Calculated properties

rev-vdW-DF2 run on MnGeTe₃ (R-3, rhombohedral), FM ordering finished: average DOS within approximately ±0.4 eV of the Fermi level = 0.593 states/eV per atom, DOS spin polarization near EF = 3.41 %, maximum local spin moment = 3.358 μB